Calculated properties

At the SevenNet-l3i5 (machine-learned potential) level, ZnHgSSe in P3m1 shows a unit cell volume of 303.2 Å³ and a number of formula units Z of 3.
At the PET-OMat-S (machine-learned potential) level, cubic perovskite PbCsCl$_{3}$ shows a unit cell volume of 188.6 Å³, a number of formula units Z of 1 and a volume per atom of 37.71 Å³.
At the rigid-ion Morse (force field) level, columbite TiO$_{2}$ shows a unit cell volume (Z = 4) of 124.9 Å³.
According to MACE-MPA-0 (machine-learned potential), PbSnO3 in R-3c has a unit cell volume (hexagonal axes) of 419.9 Å³ and a number of formula units Z of 6.